DFT results

compound	space group	theory	remark	result
SrMoF6	R-3, No. 148	r2SCAN+U	-	volumetric mass density 3.57 g/cm3
MnFe3Ga4	P4/mmm, No. 123	DFT (PBEsol)	-	volumetric mass density 8.778 g/cm3; ⟨d_NN⟩ 2.471 Å; lattice constant a 2.860 Å; cell length c 11.59 Å; first-shell ⟨d⟩ at the Ga site 2.636 Å
amorphous AsSe (atomic ratio As:Se = 49:51)	-	a learned potential	-	specific mass 4.270 g/cm3; total atomic number density 33.404 atoms/nm³; mean coordination number (MCN) 2.503
MnNi5	Cmmm, No. 65	DFT (r2SCAN)	-	volumetric mass density 8.80 g/cm3; formation energy with respect to competing phases 7 meV atom⁻¹; energy of cohesion 4.54 eV per atom; total DOS at the Fermi energy 0.63 per eV per atom
La3Sb2Te	Immm, No. 71	DFT (PBEsol)	-	volumetric mass density 6.55 g/cm3; formation energy with respect to competing phases -3 meV atom⁻¹; total DOS at the Fermi energy 0.35 per eV per atom
NiMgSi glass (atomic ratio Ni:Mg:Si = 61:16:23)	-	DFT (r2SCAN)	a learned potential made the glass	gravimetric density 6.395 g/cm3; average CN 12.127; bond length (mean) 2.562 Å; formation energy per atom -0.338 eV per atom
NiB4N4	Pmm2, No. 25	DFT (r2SCAN)	-	volumetric mass density 4.52 g/cm3; formation energy with respect to competing phases 143 meV atom⁻¹; energy of cohesion 6.48 eV per atom; total DOS at the Fermi energy 0.10 per eV per atom
amorphous Al–La–Si–O (24.4 at.% Al, 11.4 at.% La, 3.5 at.% Si and 60.7 at.% O)	-	r2SCAN+rVV10	a learned potential made the glass	specific mass 4.19 g/cm3